## Ga4P3Sb (space group I-42m)
GGA-PBEsol results
volume of the unit cell: 350.6 Å³
number of formula units Z: 2

## C2H5N4O3PZn (space group P21/c)
r2SCAN+rVV10 results
volume of the unit cell (Z = 4): 689.9 Å³